Computed values

orthorhombic MnSiN2 [Pna2_1, #33] by PBE → formation energy -0.68 eV atom⁻¹